Calculations on the Se vacancy (V$_\text{Se}$) in Sr$_2$Zn$_2$O$_2$SeS (P3m1, No. 156) with r²SCAN with HSE06 band edges yield a transition level above valence band (+2/0) of 1.54 eV, a transition level below conduction band (+2/0) of 1.56 eV, a transition level above valence band (0/-1) of 2.92 eV and a transition level below conduction band (0/-1) of 0.18 eV. Calculations on BaCaOS (P6$_3$mc, No. 186) with r2SCAN yield a lowest optical phonon at the zone centre (negative if imaginary) of 50.07 cm⁻¹, a mean electronic relative permittivity of 3.671, a long-wavelength refractive index (mean over directions) of 1.916 and a birefringence (extraordinary less ordinary index) of -0.009. With r²SCAN+rVV10, we obtain for Pt$_3$IrTe$_8$ (C2/m, No. 12) a colour CIELAB (L*) of 81, a colour CIELAB (a*) of -1, a colour CIELAB (b*) of 0.00 and a colour CIELAB (C*) of 1. With r²SCAN+rVV10, we obtain for Tl$_2$PaBr$_4$Cl$_2$ (C2/m, No. 12) a field gradient Vzz (Tl) of -4.31 ×10²¹ V/m², a field gradient's asymmetry (Tl) of 0.03, a field gradient Vzz (Br) of -3.73 ×10²¹ V/m², a field gradient's asymmetry (Br) of 0.51, a quadrupole coupling size (Br) of 27.8 MHz and a highest NQR line (Br) of 14.5 MHz. With HSE06, we obtain for LiZr$_2$N$_3$ (Cmcm, No. 63) a computed band gap of 1.4 eV. With r2SCAN, we obtain for Eu$_2$GaO$_3$F (P4/nmm, No. 129) a sunlight absorbed by an opaque piece of 86 %, a daylight through a 10 nm film of 75 %, a width of hyperbolic range of 0.02 eV and a mean interband ε2 from 800 to 2500 nm of 1.0. With r2SCAN, we obtain for Sr$_3$Ga$_2$N$_4$ (Pnna, No. 52) a volume of 16 Å³/atom. With HISS, we obtain for Ti$_2$O (P4$_2$/mnm, No. 136) (lattice fixed to that of Zr$_2$O) a density of states within about 0.2 eV of the Fermi level of 0.609 states/eV per atom. With r2SCAN, we obtain for SrCrIn$_5$ (P4/mmm, No. 123) a unscreened plasma energy of free electrons of 4.88 eV, a least unscreened plasma energy over polarisations of 4.71 eV, a lowest plasmon of 11.48 eV, a plasmonic quality −ε1/ε2 at 633 nm of 0.62, a sunlight absorbed by an opaque piece of 29 % and a daylight through a 10 nm film of 20 %. With r²SCAN+rVV10, we obtain for Ag2InPaI8 (P-1) an energy above hull of 55 meV/atom, a cohesive energy of 2.96 eV/atom, a density of 5.44 g/cm³ and a formation energy with spin-orbit coupling of -0.664 eV/atom. Calculations on Y(NH$_3$)Br$_3$ (P$\bar{1}$, No. 2) with r²SCAN+rVV10 yield an electron density of states mass of 3.5 m_e, an effective density of conduction states at 300 K of 1.6e+20 per cm³, a distance to the next conduction band of 0.02 eV, a hole mass of 1.9 m_e, a hole density of states mass of 3.1 m_e and an effective density of valence states at 300 K of 1.3e+20 per cm³. With PET-OMat-S (machine-learned potential), we obtain for SrNi$_2$F$_6$ (P$\bar{3}$1m, No. 162) (remark: without LO-TO splitting) a highest zone-center phonon of 442 cm-1.